Simulation summary

We ran r2SCAN+D3(BJ)-ATM on a neutral vacancy on the Se sublattice (site 3 of 4) in hexagonal ordered Ga₀.₇₅Al₀.₂₅Se (P6₃mc) (pure-element reservoirs, 48-atom supercell) (remark: doubtful: it includes the strain energy of another functional's geometry) and found that its defect formation enthalpy ΔHf is 3.24 eV. We ran GGA-PBEsol on CaLa2Zn3 (P4/mmm) and found that its density of states within about 0.4 eV of the Fermi energy is 0.812 states/eV per atom, its VRH shear modulus G is 26.10 GPa, its polycrystalline Young's modulus (Hill) is 65.72 GPa, its elastic modulus C11 is 65.82 GPa, its elastic modulus C12 is 37.36 GPa and its elastic modulus C13 is 32.91 GPa. We ran r2SCAN+rVV10 on cubic BeSe (110) covered by cubic FeS₂ (100) and found that its W_sep is 0.538 J m⁻², its smallest cross-interface atomic separation is 2.15 Å and its interface dipole potential step ΔV is -0.338 eV. We ran HSE on trigonal BCoH₂O₆P (P3₁21) and found that its calculated minimum vertical gap between the valence and conduction bands is 5.07 eV. When tetragonal Ba₂OTe (001) covered by hexagonal Ti₅Si₃ (101̄0) is calculated with r2SCAN+rVV10 (remark: this method failed a lab check: work of separation), the W_sep is 0.915 J m⁻². When orthorhombic YCuS₂ (100) covered by monoclinic HfO₂ (111) is calculated with r2SCAN+rVV10, the W_sep is 1.05 J m⁻², the smallest cross-interface atomic separation is 2.25 Å and the interface dipole potential step ΔV is -0.70 eV. We ran r2SCAN+rVV10 on CdBrCl2 (P-1) and found that its formation energy is -1.02 eV atom⁻¹. We ran r²SCAN on monoclinic AgO₄Te (P2₁/c) (T/K = 300) and found that its frequency below which phonons contribute 50% of κL is 69 1/cm and its frequency below which phonons contribute 90% of κL is 170 1/cm. When monoclinic O₈PtS₂Tl (C2/m) is calculated with r²SCAN, the mean Bader charge on thallium atoms is 0.90 e, the mean Bader charge on platinum atoms is 1.54 e, the mean Bader charge on sulfur atoms is 4.03 e and the mean Bader charge on oxygen atoms is -1.31 e. We ran r²SCAN on hexagonal Ga₃Pt₂RhSc₃ (P6̄2m) and found that its modulus of rigidity (G) is 45.5 GPa, its modulus of elasticity is 122 GPa, its Poisson's coefficient ν is 0.35, its theoretical density is 9.11 g/cm3, its bulk modulus is 127 GPa and its universal elastic anisotropy (AU) is 1.0. When orthorhombic MoO₆Sr₂V (Fmm2) is calculated with r2SCAN+U shifted to the HSE06 gap, the RI at 589 nm (along a) is 3.21, the index of refraction for b-polarized light (589 nm) is 2.87 and the c-axis refractive index at 589 nm is 3.42. We ran r2SCAN+rVV10 with HSE06 band edges on P-4m2 CdZnTe2(001) [zincblende (100)] on P3121 Te(10-10) and found that its valence band lineup (CdZnTe₂ measured from Te) is 0.02 eV and its conduction band lineup (CdZnTe₂ measured from Te) is 1.14 eV. We ran r²SCAN on tetragonal H₄Li₄PdPt (P4/mmm) and found that its formation energy is -0.51 eV atom⁻¹. We ran r2SCAN+rVV10 on monoclinic Pd₂RhSe₆ (C2/m) and found that its Re εr at 633 nm wavelength is 3.2 and its imaginary part of the dielectric function at 633 nm is 21. We ran r2SCAN+rVV10 on cubic Ba₂ScSe₆Ta (Fm3̄m) and found that its electron effective mass is 0.24 m_0. When monoclinic CuHfO₆Y₂ (P2₁/c) is calculated with r²SCAN, the theoretical density is 7.09 g/cm3, the energy relative to competing phases is 46 meV/atom and the cohesive energy is 6.76 eV atom⁻¹.